## Li14Pt5B10C10 in R-3m
r²SCAN+D4 results
unit-cell volume (hexagonal axes): 1044 Å³
number of atoms in the cell: 117

## V5NiRh6 in Immm
r²SCAN results
volume of the unit cell (Z = 2): 317.3 Å³

## Sc2P in P4/nmm
r²SCAN+rVV10 results
cell volume V: 110.7 Å³
number of formula units Z: 2

## Sc2O2Se in P-3m1
MS-PBEl results
volume of the unit cell: 73.60 Å³
number of atoms in the cell: 5
volume per atom: 14.72 Å³

## Ru2CoAl4 in R-3m
SOGGA results
cell volume (hexagonal axes, Z = 3): 293.5 Å³

## Pb2VO4 in I4/mmm
MACE-MPA-0 (machine-learned potential) results
volume of the conventional unit cell (14 atoms): 200.9 Å³

## Rb2B12H12 in Fm-3
r²SCAN results
conventional cell volume (Z = 4): 1275 Å³

## TaNiSi3 in Cmmm
PET-OMat-S (machine-learned potential) results
volume of the unit cell (Z = 4): 287.0 Å³